crystal  space group  method  net spin magnetization [T]
Co2Pd8Pt  C2/m  r2SCAN with spin–orbit coupling  0.52
Hf5Co6Al  Immm  r2SCAN with spin–orbit coupling  0.32
Ba3V2Se3S4  P63  r2SCAN with spin–orbit coupling  0.07
FeNiRh6  P4/mmm  r2SCAN with spin–orbit coupling  0.76
ZrNb2Fe9  R-3m  r2SCAN with spin–orbit coupling  1.32
Y2Ru3Ge  R-3m  r2SCAN with spin–orbit coupling  0.23
Co2Ni2Pt5  C2/m  r2SCAN with spin–orbit coupling  0.75
Mn3Zn  P4/mmm  r2SCAN with spin–orbit coupling  0.75
Mn2Fe5Al  I4/mmm  r2SCAN with spin–orbit coupling  1.45
CsScVI6  P312  r2SCAN with spin–orbit coupling  0.09
Ti6Fe5Ga  Immm  r2SCAN with spin–orbit coupling  0.15
Ti4Co5Al  P4/mmm  r2SCAN with spin–orbit coupling  0.35